DFT results

Calculations on malayaite (SnCaSiO5) with r2SCAN shifted to the HSE06 gap yield a real part of the refractive index at 589 nm with the electric field 3° off the a axis of 1.75, a refractive index at 589 nm nearly normal to the ab plane of 1.76 and a refractive index along the b axis at 589 nm of 1.79. When SnCaSiO5 (C2/c) is measured, the refractive index is 1.784 (malayaite, at 589 nm, single value given for biaxial mineral).